Calculated properties

MgGaSbS [R3m] / DFT-r2SCAN / volume of the conventional unit cell (hexagonal axes): 314.2 Å³ / number of atoms in the cell: 12
Na4SiCN4 [C2/m] / DFT-r2SCAN / unit cell volume (20 atoms): 285.9 Å³
BaFeInO4 [Pc] / r2SCAN+U / unit cell volume (28 atoms): 403.8 Å³
Pd3Au2SnAs2 [Cm] / DFT-HSE06 / cell volume V: 283.2 Å³ / number of formula units Z: 2